First-principles data

- orthorhombic yttrium sulfate (Y<sub>2</sub>(SO<sub>4</sub>)<sub>3</sub>) [No. 60]: r2SCAN shifted to the HSE06 gap refractive index at 589 nm for light polarized along a 1.55, n<sub>b</sub>(589 nm) 1.56, refractive index n<sub>c</sub> at 589 nm 1.56
- L12 Pt<sub>3</sub>Hf [No. 221]: r²SCAN reflection dip wavelength λ<sub>dip</sub> 520 nm, R at the reflectance dip 51 %
- cubic AuNi<sub>4</sub>Mn [No. 216]: r²SCAN avg. Bader charge (Mn) 0.93 e, avg. Bader charge (Ni) -0.09 e, avg. Bader charge (Au) -0.56 e
- triclinic Al<sub>6</sub>Au<sub>5</sub>HgMg<sub>11</sub>LiO<sub>24</sub> [No. 2]: HSE computed electronic band gap E<sub>g</sub> with SOC included 1.97 eV
- monoclinic HgTl<sub>2</sub>Rb<sub>2</sub>Br<sub>6</sub> [No. 12]: r2SCAN+rVV10 energy offset between the first and second valence bands 0.38 eV
- Pd5B [P21/c]: r2SCAN, from the optical spectrum free-carrier plasma frequency ω<sub>p</sub> 4.95 eV
- Tl2YGaBr6 [R3]: HSE computed minimum direct band gap 3.63 eV, computed electronic band gap E<sub>g</sub> with SOC included 3.44 eV, computed minimum direct band gap with spin-orbit coupling 3.48 eV
- tetragonal Al<sub>2</sub>FeCr<sub>3</sub> [No. 99]: r²SCAN Re ε<sub>r</sub> at 633 nm wavelength 13, imaginary permittivity ε″ at 633 nm 23
- MgPa2O6 [Pnnm]: r²SCAN m<sub>e</sub>* (DOS) 22 mₑ, effective conduction band density of states (300 K) 2.5e+21 cm^-3, splitting between the lowest and second-lowest conduction bands 0.00 eV, effective hole mass 1.4 mₑ, valence-band density-of-states effective mass 1.5 mₑ, effective valence band density of states (300 K) 4.4e+19 cm^-3
- orthorhombic C<sub>3</sub>H<sub>8</sub>ON<sub>2</sub> [No. 18]: r2SCAN+rVV10 average electron effective mass 1.10 mₑ
- rhombohedral Pu<sub>2</sub>BrF<sub>4</sub> [No. 166]: r2SCAN+U g(E<sub>F</sub>) 1.04 per eV per atom
- rhombohedral In<sub>15</sub>Sc<sub>15</sub>Cs<sub>2</sub>Te<sub>32</sub> [No. 166]: r2SCAN+rVV10 B<sub>0</sub> 37 GPa